Calculated properties

1. Ra2La(CO3)3F (P21/m, monoclinic): DFT (r2SCAN) 5d-projected electron count per La site in the occupied bands 1.1, lanthanum 5d band centre (filled states only, valence band top at zero) -3.93 eV, 4f-projected electron count per La site in the occupied bands 0.2, lanthanum 4f band centre (filled states only, valence band top at zero) -2.50 eV, 2p-projected electron count per C site in the occupied bands 1.4, carbon 2p band centre (filled states only, valence band top at zero) -5.93 eV
2. V4SiSb2 (I4/mcm, tetragonal): DFT (r2SCAN) magnetic moment 0.00 Bohr magnetons per atom
3. TiCoSi (P4/nmm, tetragonal), at p = 10 GPa: hybrid DFT (HSE06) computed VBM–CBM gap 0.00 eV
4. Y5ScN6 (C2/m, monoclinic): DFT (r2SCAN) frequency of the highest phonon mode 596 cm-1, ⟨ω_ph⟩ 304 cm-1, θ_D (from mean phonon frequency) 583 K, widest gap in the phonon density of states 0 cm-1, zero-point energy correction 56.5 meV/atom, gravimetric heat capacity at constant volume (298 K) 0.429 J/(g K)